Simulation summary

Crystal & Symmetry & Functional & Remark & Result \\
\hline
V$_{5}$Pd & P4/mmm, tetragonal & CHGNet 0.3.0 (machine-learned potential) & - & unit-cell volume (Z = 1) 83.01 Å³ \\
ScLa$_{2}$FeO$_{6}$ & R$\bar{3}$, rhombohedral & MACE-MPA-0 (machine-learned potential) & not the ground state & volume of the unit cell (hexagonal axes) 388.9 Å³; number of formula units Z 3; volume per atom 12.96 Å³ \\
MgTi2N3 & P63/mcm & r²SCAN & - & cell volume V (24 atoms) 230.6 Å³; volume per atom 9.610 Å³ \\
Sc$_{2}$Zn$_{3}$Ga & Pmm2, orthorhombic & r²SCAN & - & cell volume (6 atoms) 103.0 Å³; volume per atom 17.17 Å³ \\
WSeS & C2/m, monoclinic & rev-vdW-DF2 & - & unit cell volume 231.2 Å³; number of formula units Z 4 \\
Ti$_{3}$CoPt$_{2}$Si$_{3}$ & P3m1, trigonal & r²SCAN & - & cell volume V (Z = 1) 146.7 Å³ \\
InGa$_{4}$AlN$_{6}$ & Cm, monoclinic & GFN1-xTB (tight binding) & - & unit-cell volume 324.3 Å³; number of formula units Z 2 \\
Ni$_{5}$SiS$_{2}$ & I4/mmm, tetragonal & rev-vdW-DF2 & - & unit cell volume (16 atoms) 210.6 Å³ \\
CaIrO$_{3}$ & P2$_{1}$/c, monoclinic & r²SCAN & - & cell volume 227.2 Å³; number of formula units Z 4 \\
AcTcGe$_{3}$ & Pm$\bar{3}$n, cubic & r²SCAN & - & volume of the conventional unit cell 827.6 Å³; number of formula units Z 8; volume per atom 20.69 Å³ \\
cubic perovskite BaRuO$_{3}$ & Pm$\bar{3}$m, cubic & revTPSS & doubtful & unit cell volume 65.39 Å³; number of formula units Z 1; volume per atom 13.08 Å³ \\
Sc$_{3}$InN$_{4}$ & Pm$\bar{3}$m, cubic & GGA-PBEsol & - & unit cell volume 92.11 Å³; number of formula units Z 1 \\
ICl & Cm, monoclinic & PET-OMat-S+D3(BJ) (machine-learned potential) & - & unit cell volume 293.3 Å³; number of formula units Z 4; volume per atom 36.67 Å³ \\
YZn$_{2}$Ge$_{2}$ & Cmcm, orthorhombic & r²SCAN & - & cell volume V (20 atoms) 367.2 Å³ \\
Ba10N5AtBr4 & R-3m & r2SCAN+rVV10 & - & conventional cell volume (hexagonal axes, 60 atoms) 1769 Å³ \\
Sc4FeBi & C2/c & SevenNet-0 (machine-learned potential) & - & cell volume 542.3 Å³; number of formula units Z 4 \\
LiZnGa & Pnma, orthorhombic & r²SCAN & - & volume of the unit cell (Z = 4) 175.2 Å³ \\
Mg$_{4}$SiGeO$_{8}$ & P3m1, trigonal & rigid-ion Morse (force field) & - & cell volume V 155.3 Å³; number of formula units Z 1; volume per atom 11.10 Å³ \\
IrBe$_{4}$Al & F$\bar{4}$3m, cubic & r²SCAN & - & cell volume V (24 atoms) 226.1 Å³; volume per atom 9.420 Å³ \\
NbV$_{3}$Ni$_{2}$ & Fmm2, orthorhombic & HSE & - & conventional cell volume 316.9 Å³; number of formula units Z 4 \\
Sn$_{2}$VTe$_{4}$ & P$\bar{1}$, triclinic & r²SCAN & - & unit cell volume 211.0 Å³; number of formula units Z 1 \\
B4Si & R-3m & DFT-LDA & - & unit-cell volume (hexagonal axes, 45 atoms) 399.4 Å³; volume per atom 8.875 Å³ \\
NiCo6Al & P4/mmm & r²SCAN & - & volume of the unit cell (Z = 1) 88.86 Å³ \\
In2AsP & P21/m & GGA-PBE & - & unit-cell volume (16 atoms) 454.8 Å³ \\
WVSn$_{2}$S$_{8}$ & C2/m, monoclinic & r²SCAN & - & unit-cell volume (24 atoms) 533.0 Å³; volume per atom 22.21 Å³ \\
Sc3Pd2Mg3Si & P-62m & TM & - & cell volume V 169.8 Å³; number of atoms in the cell 9 \\
YFeCo & Imma, orthorhombic & GGA-PBEsol & - & unit cell volume (Z = 4) 180.1 Å³ \\
CuAlGeTe$_{4}$ & I$\bar{4}$, tetragonal & r²SCAN & - & volume of the unit cell 416.4 Å³; number of atoms in the cell 14; volume per atom 29.74 Å³ \\
SrHgS$_{2}$ & R$\bar{3}$m, rhombohedral & HSE & - & unit-cell volume (hexagonal axes) 410.8 Å³; number of formula units Z 3; volume per atom 34.23 Å³ \\
Si7C & P-4m2 & optB88-vdW & - & volume of the conventional unit cell 144.5 Å³; number of formula units Z 1 \\
HgCdI4 & P2/m & r²SCAN & - & volume of the conventional unit cell (6 atoms) 230.7 Å³ \\
Mo$_{2}$COS & Cmcm, orthorhombic & r²SCAN & - & volume of the conventional unit cell (20 atoms) 274.8 Å³ \\